Sc4AsPSe2 [P2/m] was studied in DFT (PBEsol), where its conventional cell volume (8 atoms) equals 154.8 Å³.
Within hybrid DFT (HSE06), Fe$_4$PtPd$_2$Ni$_3$ [No. 99] is found to have a cell volume V of 130.1 Å³ and a number of formula units Z of 1.
Within DFT (r2SCAN), SrPd$_2$As$_2$ [No. 139] is found to have a volume of the conventional unit cell (Z = 4) of 400.8 Å³.
Within DFT (PBE), Pd2GeSi [P21] is found to have a unit cell volume of 127.1 Å³ and a number of formula units Z of 2.